DFT results

* non-crystalline silicon lanthanum oxynitride (La/(Si+La) = 0.21, N/(N+O) = 0.54): r2SCAN (remark: a learned potential made the glass) low-frequency dielectric constant 10.864
* γ-MoC (P-6m2): r2SCAN (remark: without LO-TO splitting) maximum zone-center phonon frequency (no LO-TO splitting) 605 cm-1
* Mg4VO5 (I4/mmm): r2SCAN+U largest atom-resolved magnetic moment 2.17 μ_B, magnetization 0.00 T, min(E_non-FM) − EFM -208 meV per magnetic atom
* NbSi4C5 (I-4m2), boron at the carbon position (site 2 of 3), substitution level 1/25: PBEsol ΔE_sub 1.33 eV
* BaZnGa (P-1): r2SCAN electric field gradient Vzz at Ba 5.04 ×10²¹ V/m², η of the EFG at Ba 0.65, modulus of the barium nuclear quadrupole coupling e²Qq/h 28.8 MHz, maximum barium nuclear quadrupole resonance (NQR) frequency 15.4 MHz, electric field gradient Vzz at Zn -6.73 ×10²¹ V/m², η of the EFG at Zn 0.61
* GdCuO2 (P63/mmc), biaxially strained by -1% in the (0001) plane: PBEsol lowest zone-center optical phonon frequency (negative if imaginary) 28.57 cm-1
* AgCrIO6 (P-31c): r2SCAN magnetization 0.21 T, spin polarization ratio at the Fermi level 100 %
* Ba3Ga2(HPO3)6 (R-3): r2SCAN energy above hull (E_hull) 0.0 meV atom⁻¹, cohesive energy (E_coh) 4.97 eV per atom, crystal density 3.77 g/cm3
* Au2Cu (Pnma): EAM (force field) V/N 14.9 Å³ per atom
* Cd2SSe (P-4m2), +1.5% biaxial strain in the (110) plane: r2SCAN strain energy 1.423 meV atom⁻¹, average of the two in-plane principal stresses (tension taken as positive) 0.629 GPa
* FrTl2NbS4 (I-42m): PBEsol lowest zone-center optical phonon frequency (negative if imaginary) 24.20 cm-1, ε∞ (isotropic average) 5.828, polarization-averaged long-wavelength refractive index 2.414, Δn (ne − no) -0.389
* HfRh2Pd (P4/mmm): r2SCAN DOS at the Fermi level 0.84 per eV per atom
* TaGe2 contact to InGaP2(110): r2SCAN γ_int 1.01 J m-2
* Ibam Na3AgO2(001) on Pnma CaTiO3(010): r2SCAN+rVV10 with HSE06 band edges valence band offset Ev(Na3AgO2) − Ev(CaTiO3) 0.750 eV, conduction band offset Ec(Na3AgO2) − Ec(CaTiO3) -0.882 eV
* In8N4P2SbAs (Cm): r2SCAN density of states N(E) averaged over approximately EF ± 0.4 eV 0.113 states/eV per atom
* KPdCmO3 (C2/m): r2SCAN formation energy -2.09 eV per atom
* tetragonal hafnium tetrafluoride, absolute temperature 300 K: r2SCAN 50% quantile of the κL-weighted phonon frequency distribution for a 100 nm grain size 72 cm-1, 90% quantile of the κL-weighted phonon frequency distribution for a 100 nm grain size 155 cm-1
* K2LiCoH6 (P-3m1), absolute temperature 300 K: r2SCAN κph 7.5 W/m·K, isotopically pure lattice thermal conductivity 7.6 W/m·K, lattice thermal conductivity of a polycrystal with 100 nm grains 5.6 W/m·K, lattice thermal diffusivity 4.6 mm²/s, CV per unit volume 1.64 MJ/(m³ K)
* Ag4Au2Sn (C2/m): r2SCAN (ρλ)_max (worst transport axis) 22.5 ×10⁻¹⁶ Ω m²
* PtSe2 (platinum diselenide) (R-3m), absolute temperature 300 K: r2SCAN+rVV10 phonon frequency below which 50% of the heat is carried 62 cm-1, phonon frequency below which 90% of the heat is carried 114 cm-1
* MgZrAl (P-62m): r2SCAN bulk modulus B 86 GPa
* NiMo2N3 (P63/mmc), double counting: fixed, bands: r2scan, kelvin: 600: r2SCAN+DMFT at 600 K with a fixed double counting, paramagnetic energy gap from paramagnetic DMFT 0.0 eV
* InSe (indium monoselenide) (C2/m), +2% strain along the [100] axis, no transverse cell relaxation: r2SCAN+D3(BJ) (remark: doubtful: it relaxed to a cell whose proportions differ from the given one's by over 8%) strain energy 3.825 meV atom⁻¹, uniaxial tensile stress (negative in compression) 2.248 GPa
* SrCO3(100) (Pnma)/BN(0001) (P63/mmc) junction: r2SCAN+rVV10 with HSE06 band edges valence band offset Ev(SrCO3) − Ev(BN) -0.60 eV, conduction band offset Ec(SrCO3) − Ec(BN) 0.29 eV
* AgF (silver(I) fluoride) (Pm-3m), negative charge carriers (e⁻): r2SCAN + spin-orbit coupling (remark: The undoped crystal's own electrons and holes change the coefficient by 10 μV/K or more up to 10¹⁹ per cm³ at 300 K, up to 10²⁰ at 600 K and up to 10²⁰ at 900 K, and the second set's often at heavier doping and lower temperature too. Those values hang on the overlap, and on giving electrons and holes the same relaxation time. r2SCAN can close a real gap. HSE06 gives these bands a gap of 1.18 eV) maximum PF/τ at 300 K 1.6 ×10¹⁰ W/(m K² s), maximum PF/τ at 600 K 4.7 ×10¹⁰ W/(m K² s), maximum PF/τ at 900 K 8.4 ×10¹⁰ W/(m K² s)
* Pt2AuAl (P4/mmm): r2SCAN unscreened plasma frequency 2.53 eV, RMS Fermi velocity 5.44 ×10⁵ m/s, λ × ρ0 43.3 ×10⁻¹⁶ Ω m², minimum unscreened plasma frequency 2.33 eV, largest principal plasma frequency 2.63 eV, best-axis ρλ 38.7 ×10⁻¹⁶ Ω m²
* ZnGa6Al (Amm2): r2SCAN V/N 17.6 Å³ per atom
* CaRh2Sn (Fm-3m): r2SCAN mean Bader charge on calcium atoms 1.26 e, mean Bader charge on rhodium atoms -0.80 e, mean Bader charge on tin atoms 0.34 e
* BaAlTaO5 (C2/c): r2SCAN (remark: elastically unstable) C44 -17.3 GPa, C55 101 GPa, C66 60.6 GPa, C15 67.9 GPa, C25 12.1 GPa, C35 -25.7 GPa
* Hf6RuSi2 (P-62m): r2SCAN V/N 19.0 Å³ per atom
* Sr4BiSbO (I4mm): r2SCAN+rVV10 and r2SCAN highest thickness-shear piezoelectric coupling K² 7.2 %, maximum e31,f of a clamped film 0.53 C/m2, maximum energy harvesting figure of merit 1.6 GPa
* LuCrO4 (C2/c), in the unit cell of LuMoO4: r2SCAN average nearest-neighbour interatomic distance 1.829 Å, average nearest-neighbor distance at the 4-coordinate Cr site 1.737 Å